| crystal | space group | system | method | remark | result |
|---|---|---|---|---|---|
| TlAlIrO6 | P-31c | - | r2SCAN | - | Tl 6s orbital occupancy per atom 0.8; Tl 6s-band center vs. VBM (occupied states) -5.93 eV; Tl 6p orbital occupancy per atom 0.7; Tl 6p-band center vs. VBM (occupied states) -4.11 eV; Al 3p orbital occupancy per atom 0.6; Al 3p-band center vs. VBM (occupied states) -4.58 eV |
| Cu3TeS3Cl | R3m, #160 | (11-20)-oriented surface, outermost layer Cu, subsurface 2 S, from the bulk band edges | HSE06 | - | conduction band minimum below the vacuum level 4.3 eV |
| Ti4NbRu5 | P4/mmm, #123 | - | r2SCAN | - | colour parameter L* 81; CIE 1976 a* coordinate 0.00; yellowness (b*) -4; chroma (C*ab) 4 |
| GeTe | Pnma, #62 | at 600 K | r2SCAN+rVV10 | - | κL,a 0.45 W/(m K); lattice thermal conductivity κl in the b direction 2.6 W/(m K); κph ∥ c 1.1 W/(m K) |
| BeCdZn2S4 | R3m, #160 | - | TPSS | doubtful: it includes the strain energy of another functional's geometry | formation enthalpy -0.7 eV/atom |
| RbLiZrTe3 | P2_1/m, #11 | - | r2SCAN+rVV10 | - | DOS effective mass md* of the conduction band 2.2 m₀; effective density of states at the conduction band edge at room temperature 8.1e+19 cm⁻³; gap to the next-higher conduction band 0.18 eV; mh 0.54 m₀; valence band DOS mass 1.6 m₀; valence-band effective DOS at room temperature 4.9e+19 cm⁻³ |
| RbLuNiS3 | P2_1/m, #11 | - | r2SCAN+rVV10 shifted to the HSE06 gap | - | calculated optical absorption onset relative to Eg 0.20 eV; threshold energy for direct absorption of 10 per micrometer 1.88 eV; limiting efficiency of a 0.5-micrometre-thick solar cell based on the direct absorption spectrum 22.5 % |
| Mg2GaSn | P4/mmm, #123 | - | r2SCAN | - | electronic DOS at the Fermi energy 0.35 per eV per atom |
| Cs2SnS4 | C2/m | - | r2SCAN+rVV10 | - | average electron effective mass 0.90 m₀ |
| ZrSiO4 | I4_1/amd, #141 | phosphorus-on-silicon substitution adjacent to a silicon vacancy defect | PBE0 | P_Si–v_Si(+1) can rearrange into a lower defect; the host may rearrange around P_Si–v_Si(+1); P_Si–v_Si can rearrange into a lower defect; v_Si(0) can rearrange into a lower defect; the host may rearrange around v_Si(0); v_Si can rearrange into a lower defect | association energy for (P_Si–Vac_Si)• formed from P_Si• + Vac_Si× (isolated defects minus complex) -0.27 eV |
| AgZn6Al | P4/mmm, #123 | - | r2SCAN | - | EFG Vzz (Ag) 1.02 ×10²¹ V/m²; EFG asymmetry parameter η at the Ag site 0.00; EFG Vzz (Al) -0.37 ×10²¹ V/m²; EFG asymmetry parameter η at the Al site 0.00; magnitude of the Al quadrupole coupling constant 1.30 MHz; highest NQR transition frequency for Al 0.390 MHz |
| Ba3CrO5 | I4/mcm | (112) surface, ending in half a plane of Ba over O, from the bulk band edges | r2SCAN+U | - | surface ionisation energy 1.9 eV |
| ZnNi2SeO6 | R-3, #148 | temperature: 300 | Boltzmann equation in the hybrid HSE06 | - | mean relative phonon linewidth at room temperature (BTE, HSE06) 2.18 %; fractional contribution of the wave-like channel to κph at room temperature (BTE, HSE06 force constants) 6.49 % |
| HfWVN3 | Imm2 | - | PBEsol | - | N(E) within ~0.2 eV of EF 0.462 states/eV per atom |
| BiCuO3 | Pnma | at 300 K | r2SCAN | - | grain-interior phonon thermal conductivity parallel to a at 100 nm grain size 2.6 W/(m K); b-axis lattice thermal conductivity of a single 100 nm grain 5.0 W/(m K); single-grain lattice thermal conductivity κl (c axis, 100 nm grain) 2.3 W/(m K) |
| ditantalum boride/F-terminated diamond (111) contact | - | - | r2SCAN with HSE06 band edges | this method failed its lab check | Ec − EF at the interface 0.26 eV; EF − Ev at the interface 5.04 eV |
| SmAuPb | P6_3/mmc, #194 | - | r2SCAN | - | ε″ (interband, 3 eV) 13; ε″ (interband, 5 eV) 9.5 |
| Cu2RuO4 | P2/m, #10 | - | r2SCAN | - | magnetization M 0.0 μB/atom |
| HfZn2 | P6_3/mmc, #194 | - | r2SCAN | - | first-neighbor distance r(Zn–Zn) 2.47 angstrom; distance between the nearest hafnium and zinc atoms 2.82 angstrom |
| PbHfN2 | P4/nmm, #129 | on the lattice of BaHfN2 | MS2 | - | average electron effective mass 0.26 m₀ |
| Ba2BiFeO6 | Fm-3m, #225 | - | r2SCAN+U | - | average on-site force constant of Ba 103 N/m; average on-site force constant of Bi 437 N/m; average on-site force constant of Fe 188 N/m; average on-site force constant of O 126 N/m |
| InGa7Sb8 | F-43m, #216 | n-type carriers | HSE06 with spin–orbit coupling | - | maximum power factor divided by relaxation time at room temperature 9.0 ×10¹⁰ W/(m K² s); maximum power factor divided by relaxation time at 600 K 29 ×10¹⁰ W/(m K² s); maximum power factor divided by relaxation time at 900 K 52 ×10¹⁰ W/(m K² s) |
| U4CoGa12 | Im-3m | - | r2SCAN | - | second-order elastic constant C11 187 GPa; second-order elastic constant C12 54.4 GPa; second-order elastic constant C44 80.8 GPa |
| YCu2Ge2 | I4/mmm, #139 | - | r2SCAN | - | average frequency weighted by the Y partial VDOS 131 1/cm; average frequency weighted by the Cu partial VDOS 146 1/cm; average frequency weighted by the Ge partial VDOS 181 1/cm |
| Ba(H2PO2)2 | Ccce, #68 | n-type carriers | r2SCAN with spin–orbit coupling | - | S (300 K, doping 1e+18 cm⁻³) -460 uV/K; S (300 K, doping 1e+19 cm⁻³) -266 uV/K; S (300 K, doping 1e+20 cm⁻³) -103 uV/K; S (300 K, doping 1e+21 cm⁻³) -31 uV/K |
| Sr2ScZn3Sn4 | P-4m2, #115 | - | r2SCAN | - | volume-normalised absorption cross-section of a small spherical particle in water over 400–700 nm 14 μm²/μm³; volume-normalised absorption cross-section of a small spherical particle in water over 700–1350 nm 6.0 μm²/μm³ |
| InGaAs2 (112) [zincblende (110)]/rubidium bromide (110) stack | - | - | r2SCAN+rVV10 | - | ideal work of separation (W_sep) 0.255 J m⁻²; minimum interfacial distance 2.69 angstrom; interface dipole Δ 1.18 eV |
| α-Al2O3 | R-3c | Ru on Al's site, in the growth that favours it most | r2SCAN with HSE06 band edges | further charges may be stable | energy of formation for net charge +2 with the electron chemical potential at the VBM -3.17 eV; energy of formation for net charge 0 with the electron chemical potential at the VBM 1.68 eV; energy of formation for net charge -1 with the electron chemical potential at the VBM 6.28 eV; energy of formation for net charge -2 with the electron chemical potential at the VBM 14.42 eV; energy of formation for net charge -3 with the electron chemical potential at the VBM 22.42 eV |
| CsRbMgFeH6 | P3m1 | - | PET-OMat-S (machine-learned potential) | - | mean atomic volume 16 Å3/atom |
| YSc2N3 | P-3m1, #164 | yttrium vacancy defect | r2SCAN with HSE06 band edges | - | zero-phonon line for hole capture in charge state +2 0.53 eV; relaxation energy for hole capture in charge state +2 0.98 eV; average phonon energy for hole capture in charge state +2 34 meV; lower bound on the Huang–Rhys factor S for hole capture in charge state +2 28.7; classical energy barrier for hole capture by multiphonon emission at charge +2 0.05 eV |
| ScNb3O6 | P6322 | - | SCAN | - | calculated E_gap 1.5 eV |
| Pt5As | C2/m, #12 | - | r2SCAN | - | EFG Vzz (As) 2.61 ×10²¹ V/m²; EFG asymmetry parameter η at the As site 0.70; magnitude of the As quadrupole coupling constant 19.7 MHz; highest NQR transition frequency for As 10.6 MHz |